| Formula | Space group | Theory | Result |
|---|---|---|---|
| Zr2ZnAl | Cmmm | r²SCAN | unscreened plasma energy of free electrons 4.05 eV; least unscreened plasma energy over polarisations 2.96 eV; lowest plasmon 15.74 eV; sunlight absorbed by an opaque piece 43 %; daylight through a 10 nm film 28 %; width of hyperbolic range 0.00 eV |
| Mg$_{3}$Pt$_{2}$Zn$_{2}$ | C2/m | r²SCAN | unscreened plasma energy of free electrons 7.47 eV; lowest plasmon 2.69 eV; width of clear window above plasmon 0.00 eV; plasmonic quality −ε1/ε2 at 633 nm 2.2; sunlight absorbed by an opaque piece 24 %; daylight through a 10 nm film 55 % |
| Pd6Ag5Au | C2/m | r²SCAN | unscreened plasma energy of free electrons 5.86 eV; least unscreened plasma energy over polarisations 5.64 eV; plasmonic quality −ε1/ε2 at 633 nm 0.41; sunlight absorbed by an opaque piece 34 %; daylight through a 10 nm film 28 %; width of hyperbolic range 0.00 eV |
| Fe$_{2}$MgP$_{2}$ | I4/mmm | r²SCAN | unscreened plasma energy of free electrons 1.87 eV; lowest plasmon 20.22 eV; sunlight absorbed by an opaque piece 53 %; daylight through a 10 nm film 30 %; mean interband ε2 from 800 to 2500 nm 25 |
| AuNbNiTi | P4mm | r²SCAN | unscreened plasma energy of free electrons 4.34 eV; least unscreened plasma energy over polarisations 3.48 eV; lowest plasmon 13.02 eV; sunlight absorbed by an opaque piece 42 %; daylight through a 10 nm film 15 %; width of hyperbolic range 0.00 eV |
| V3Mo | Fm-3m | r²SCAN | unscreened plasma energy of free electrons 5.20 eV; lowest plasmon 10.80 eV; sunlight absorbed by an opaque piece 35 %; daylight through a 10 nm film 16 %; mean interband ε2 from 800 to 2500 nm 52 |
| Co$_{2}$Ga | I4/mmm | r²SCAN | unscreened plasma energy of free electrons 6.79 eV; lowest plasmon 16.80 eV; plasmonic quality −ε1/ε2 at 633 nm 0.43; sunlight absorbed by an opaque piece 36 %; daylight through a 10 nm film 34 %; width of hyperbolic range 0.00 eV |
| Ag$_{3}$In$_{2}$Sr$_{2}$ | Cmcm | r²SCAN | unscreened plasma energy of free electrons 3.61 eV; least unscreened plasma energy over polarisations 2.86 eV; lowest plasmon 9.02 eV; plasmonic quality −ε1/ε2 at 633 nm 0.23; sunlight absorbed by an opaque piece 37 %; daylight through a 10 nm film 29 % |